First-principles data

| Formula | Symmetry | Case | Functional | WF [eV] |
|---|---|---|---|---|
| Al8Cr4Y(110) | I4/mmm | terminated by half a plane of Cr over 2 Al | DFT-r2SCAN | 4.28 |